Simulation summary

Zr3W2 (I4/mmm), on the lattice of Ta3W2 by HSE06 hybrid DFT -> near-Fermi-level density of states (DOS, window half-width ≈ 0.2 eV) 1.035 states/eV per atom
hexagonal CaY2Al6 (P6/mmm, #191) by r2SCAN meta-GGA -> number of 4d electrons per yttrium atom in filled states 2.3, occupied Y 4d band center relative to the Fermi level -2.05 eV, number of 3p electrons per aluminum atom in filled states 2.3, occupied Al 3p band center relative to the Fermi level -2.67 eV